Crystal & Symmetry & Method & Remark & ΔH$_{f}$ [eV per atom] \\
\hline
Al$_{8}$Cu$_{4}$Ca & I4/mmm, #139 & DFT-r2SCAN & - & -0.29 \\
HgK$_{6}$S$_{4}$ & P6$_{3}$mc, #186 & r2SCAN+rVV10 & - & -1.18 \\
KAgCo2Cl6 & C2/c & r2SCAN+U+rVV10 & - & -1.18 \\
indium antimonate & Cmmm, #65 & DFT-r2SCAN & - & -1.70 \\
Ge8Se2TeS5 & Cm & rVV10 & - & -0.32 \\
InZnHf & P6$_{3}$/mmc, #194 & r2SCAN-L & doubtful: it includes the strain energy of another functional's geometry & -0.14 \\
HgPbCsBr$_{3}$ & C2/m, #12 & r2SCAN+rVV10 & - & -1.15 \\
ReMnPb$_{2}$O$_{6}$ & I4mm, #107 & r2SCAN+U & - & -1.70 \\